{"formula": "Ir2CuAl", "sg": "P4/mmm", "xc": "AM05", "unit-cell volume [Å³]": 51.87, "number of formula units Z": 1}
{"formula": "HfW2O8", "sg": "P-3m1", "xc": "r2SCAN+D3(BJ)", "unit-cell volume [Å³]": 174.0, "number of atoms in the cell": 11}
{"formula": "InSc3AlN5", "sg": "Cm", "xc": "DFT-r2SCAN", "unit-cell volume (20 atoms) [Å³]": 222.2}
{"formula": "Lu4Mn3O12", "sg": "I4/mmm", "xc": "PBE+U", "unit-cell volume [Å³]": 436.2, "number of atoms in the cell": 38}
{"formula": "NaW2N3", "sg": "R-3m", "xc": "DFT-r2SCAN", "unit-cell volume (hexagonal axes, Z = 3) [Å³]": 188.8}
{"formula": "L12 NbCo3", "sg": "Pm-3m", "xc": "PET-MAD-S 1.6 (machine-learned potential)", "unit-cell volume [Å³]": 46.85, "number of formula units Z": 1, "volume per atom [Å³]": 11.71}
{"formula": "Th2Pd2P", "sg": "I4/mmm", "xc": "r2SCAN+rVV10", "unit-cell volume [Å³]": 451.2, "number of atoms in the cell": 20, "volume per atom [Å³]": 22.56}
{"formula": "Cs2MgPb", "sg": "P4/nmm", "xc": "DFT-r2SCAN", "unit-cell volume [Å³]": 431.5, "number of formula units Z": 2}
{"formula": "AlGa2N3", "sg": "Cmc21", "xc": "MACE-MPA-0 (machine-learned potential)", "unit-cell volume (Z = 4) [Å³]": 272.5, "volume per atom [Å³]": 11.35}
{"formula": "Sc3Zr2In4", "sg": "C2/m", "xc": "DFT-r2SCAN", "unit-cell volume [Å³]": 406.4, "number of formula units Z": 2}
{"formula": "M-YTaO4", "xc": "HSE03", "unit-cell volume [Å³]": 293.5, "number of formula units Z": 4}
{"formula": "NaCl-type SnTe", "xc": "HISS", "unit-cell volume (8 atoms) [Å³]": 255.4}